Q: What does r2SCAN + spin-orbit coupling give for CsGa$_3$ in I-4m2 (remark: The undoped crystal's own electrons and holes change the coefficient by 10 μV/K or more up to 10¹⁹ per cm³ at 600 K and up to 10²⁰ at 900 K, and the second set's often at heavier doping and lower temperature too. Those values hang on the gap, and on giving electrons and holes the same relaxation time. r2SCAN usually makes a gap too narrow. HSE06 gives these bands a gap of 0.43 eV)?
A: The S$_{undoped}$(300 K) is 43 μV K⁻¹, the S$_{undoped}$(600 K) is 50 μV K⁻¹ and the S$_{undoped}$(900 K) is 29 μV K⁻¹.

Task: estimate the r2SCAN + spin-orbit coupling result for La$_3$AgO$_6$ in P2/m (remark: The undoped crystal's own electrons and holes change the coefficient by 10 μV/K or more up to 10¹⁸ per cm³ at 900 K, and the second set's often at heavier doping and lower temperature too. Those values hang on the gap, and on giving electrons and holes the same relaxation time. r2SCAN usually makes a gap too narrow. HSE06 gives these bands a gap of 2.47 eV).
Answer: S$_{undoped}$(900 K) -410 μV K⁻¹

Q: What does HSE06 + spin-orbit coupling give for YScO2Te in P21/m?
A: The S$_{undoped}$(900 K) is 189 μV K⁻¹.

Q: What does r2SCAN + spin-orbit coupling give for RhBO$_3$ in R-3c (remark: The undoped crystal's own electrons and holes change the coefficient by 10 μV/K or more up to 10¹⁸ per cm³ at 900 K, and the second set's often at heavier doping and lower temperature too. Those values hang on the gap, and on giving electrons and holes the same relaxation time. r2SCAN usually makes a gap too narrow. HSE06 gives these bands a gap of 3.13 eV)?
A: The intrinsic Seebeck coefficient along the a axis at 900 K is -445 μV K⁻¹ and the S$_c$ (undoped, 900 K) is -366 μV K⁻¹.